r2SCAN with HSE06 band edges predicts that P_{S} in silver copper sulfide (#62) (growth conditions giving the lowest defect formation energy) has a defect formation energy with EF halfway between the VBM and CBM of 1.15 eV.
r2SCAN with HSE06 band edges gives Dy_{Ca} in BaCa2MgSi2O8 (#147) (growth conditions giving the lowest defect formation energy) a defect formation energy with EF halfway between the VBM and CBM of -0.45 eV.